Calculated properties

formula & symmetry & system & theory & remark & result \\
\hline
Zr3La4O12 & #1 & substitutional magnesium impurity at the lanthanum site, 1a (0.56, 0.09, 0.26) & r²SCAN with HSE06 band edges & further charges may be stable & transition level above valence band (+2/-1) 0.99 eV; transition level below conduction band (+2/-1) 4.48 eV \\
Tl3TaSeS3 & R3m & - & r²SCAN+rVV10 & - & bulk over shear modulus 3.09; longitudinal sound speed 2.35 km/s; transverse sound speed 1.12 km/s; mean sound speed 1.26 km/s; Debye temperature 122 K; minimum lattice thermal conductivity 0.27 W/(m K) \\